MACE-MPA-0 (machine-learned potential) run on monoclinic Nb₂W₃ [C2/m, monoclinic] finished: unit cell volume (10 atoms) = 168.2 Å³, volume per atom = 16.82 Å³